Simulation summary

compound  symmetry  system  method  calculated band gap [eV]
MgGe$_{0.5}$Si$_{0.5}$P$_2$  I$\bar{4}$2d, no. 122  random mixed crystal  DFT-HSE06  2.04
Mg2AgInSe4  I-42m  -1.5% biaxial strain in the (100) plane  EV93  1.80
scandium nickel germanide Sc$_2$Ni$_2$Ge  Immm, no. 71  +3% isotropic strain within the (010) plane  HSE03  0.00
ordered LaPtSb$_{0.75}$As$_{0.25}$  Imm2, no. 44  -  DFT-HSE06  0.00
Br$_2$CuI$_2$In  P1, no. 1  -  DFT-HSE06  2.48
Rb2NaTiCl6  C2/m  -  DFT-HSE06  2.80
Pd-Au-Ag compound PdAuAg  -  film with its surfaces parallel to the (100) planes, thickness: approx. 9 Å, indexing: ordered cell  DFT-HSE06  0.00
AlC$_2$N$_4$Na  Pbcn, no. 60  -  DFT-HSE06  4.95
vanadyl arsenate  P4/nmm, no. 129  -  GW (G0W0 from HSE06)  4.28